First-principles data

The 193Ir Mössbauer spectrum of MnIr2Te6 in C2/m was studied in r2SCAN, where its iridium isomer shift referenced to metallic iridium equals -0.65 mm/s.

TaRhCoZn in I-4m2 was studied in r2SCAN, where its volume per atom equals 14 Å³/atom.